First-principles data

r²SCAN predicts that V2SrRb2O7 in I4/mmm has a total magnetic moment per formula unit of 0.01 μB. r²SCAN predicts that Sn3Te4 in Pm-3m has a total magnetic moment per formula unit of 0.00 μB. r2SCAN+rVV10 gives NbSe2Cl2 in C2/m a total magnetic moment per formula unit of 0.00 μB. r²SCAN predicts that Cr2Na2B2O7 in P21/m (remark: another spin order may be lower) has a total magnetic moment per formula unit of 6.01 μB. r2SCAN+rVV10 gives Mo2TiTe6 in Cm (remark: the magnetic order is undecided) a total magnetic moment per formula unit of 0.00 μB. r²SCAN predicts that V5Mg3B12 in Pmm2 has a total magnetic moment per formula unit of 0.00 μB. r2SCAN+rVV10 gives GaZn2CuTe4 in I-4 a total magnetic moment per formula unit of 0.00 μB. r2SCAN+rVV10 gives W2CrO9 in P-1 a total magnetic moment per formula unit of 0.00 μB. r2SCAN+rVV10 gives CrPb2Tl3Se6 in C2/m a total magnetic moment per formula unit of 1.90 μB. r2SCAN+rVV10 predicts that CoRhTi4 in P4/mmm has a total magnetic moment per formula unit of 0.48 μB. r²SCAN predicts that ZrZn2Cs2Se4S in C2/m has a total magnetic moment per formula unit of 0.00 μB. r2SCAN+rVV10 predicts that thallium antimonide in Pm-3m has a total magnetic moment per formula unit of 0.00 μB. r²SCAN gives Cd2B5O9I·H2O in P1 a total magnetic moment per formula unit of 0.00 μB. r2SCAN+U gives Ge3MoO6 in P-31c a total magnetic moment per formula unit of 0.00 μB. r²SCAN predicts that V4S3Cl2 in R3m has a total magnetic moment per formula unit of 0.00 μB. r²SCAN predicts that In4B in Cmmm has a total magnetic moment per formula unit of 0.00 μB. r2SCAN+rVV10 predicts that CdI2-type titanium(IV) telluride has a total magnetic moment per formula unit of 0.00 μB. r²SCAN predicts that Ga6Co7Ge2 in R-3m has a total magnetic moment per formula unit of 3.94 μB. r²SCAN gives Cu2Pd9Rh in P4/mmm a total magnetic moment per formula unit of 3.89 μB. r²SCAN predicts that TiYNa2S4 in P2/m has a total magnetic moment per formula unit of 1.00 μB. r2SCAN+U predicts that CaFe2WSb(PO4)6 in P1 has a total magnetic moment per formula unit of 9.00 μB. r²SCAN predicts that AlBeGdO4 in Pnma has a total magnetic moment per formula unit of 0.00 μB. r²SCAN predicts that Co2FeMn2 in R-3m has a total magnetic moment per formula unit of 0.00 μB. r²SCAN predicts that Na2Mg(PO4)F in Pbcn has a total magnetic moment per formula unit of 0.00 μB.